MgHfPt2Bi2 (I-42d) | r2SCAN | DOS(EF) (with SOC) 0.05 per eV per atom
C9H6O8Pb2 (P-1) | r²SCAN+rVV10 | shear elastic modulus 14.2 GPa | Young's modulus 36.8 GPa | Poisson's ratio ν 0.30 | density ρ 4.11 g/cm³ | incompressibility K 25.9 GPa | elastic anisotropy index Aᵁ 3.7
tetragonal Ga2MgN4Si (I-42m) | r2SCAN | optical dielectric constant calculated with r2SCAN 4.78
Au4CuGa, (010) film, about 11 Å thick ({001} on the underlying tetragonal axes), with Ag for the outermost Au | HSE06 (remark: doubtful) | E_vac − EF 4.23 eV
tetragonal ordered Ga0.5Al0.5Sb (I-42d), (110) surface, terminated by GaAlSb2 over GaAlSb2 | r²SCAN+rVV10 | calculated electronic band gap of the surface 0.80 eV
cubic AlIrTiW (F-43m) | r2SCAN | lowest zone-center optical phonon frequency (negative if imaginary) 126.1 cm^-1
cubic PtP2(110) grown on cubic Si(100), fit 4 | r²SCAN+rVV10 with HSE06 band edges | VBM of PtP2 relative to Si -0.456 eV | CBM of PtP2 relative to Si 0.186 eV
orthorhombic BeP2 (beryllium diphosphide) (Pna21) | r2SCAN | formation enthalpy -0.38 eV per atom